Task: estimate the r2SCAN result for HfTaC<sub>2</sub> (Pm).
Answer: volume of the conventional unit cell 140.7 Å³ and number of atoms in the cell 12

Q: What does r2SCAN+rVV10 give for ThS2Cl2 (C2/m)?
A: The volume of the conventional unit cell is 561.0 Å³ and the number of formula units Z is 4.